DFT (PBEsol) predicts that sphalerite-type CdSe (-1.5% axial strain in the [110] direction) has a frequency of the lowest Γ-point optical mode (negative values denote imaginary frequencies) of 167.0 1/cm.
DFT (r2SCAN) predicts that a (101)-oriented surface of alpha-cristobalite SiO<sub>2</sub> has a specific surface energy of 1.19 J/m². Experiment gives SiO2 (phase not stated) a mean surface energy of 0.307 J/m² (silica).
DFT (PBEsol) predicts that Li<sub>7</sub>O<sub>2</sub>I<sub>3</sub> (I4/mmm, tetragonal) has a heat of formation of -1.59 eV atom⁻¹.
r2SCAN+rVV10 with HSE06 band edges predicts that a native palladium interstitial in Ta<sub>2</sub>PdS<sub>6</sub> (C2/m, monoclinic) (in the growth regime where the defect forms most readily) (remark: further charges may be stable) has a formation energy (charge +2, Fermi level at VBM) of -0.04 eV, a formation energy (charge +1, Fermi level at VBM) of 0.20 eV and a formation energy (charge 0, Fermi level at VBM) of 0.48 eV.
r2SCAN with HSE06's shift predicts that amorphous Al61Ba34Si5 oxynitride with 49% N (remark: a learned potential made the glass) has a calculated Tauc gap energy E<sub>T</sub> of 3.362 eV and a RI at 633 nm of 1.953.
r2SCAN+rVV10 gives YScSe<sub>3</sub> (R3c, rhombohedral) a Sc–Se nearest-neighbor distance of 2.67 Å and an Y–Se nearest-neighbor distance of 2.82 Å.
DFT (r2SCAN) gives BaAmO<sub>3</sub> (C2/c, monoclinic) a ΔE<sub>hull</sub> of 0.0 meV per atom, a cohesive energy of 5.65 eV atom⁻¹, a density of 8.51 g cm⁻³ and an E<sub>form</sub> (SOC) of -3.163 eV atom⁻¹. Experimentally, BaAmO3 (Pm-3m) has a formation enthalpy of -1544.6 kJ/mol (298.15 K).
r2SCAN+rVV10 gives BaAg<sub>2</sub>SiSe<sub>2</sub>S<sub>2</sub> (C2, monoclinic) an average volume per atom of 24.1 A^3/atom.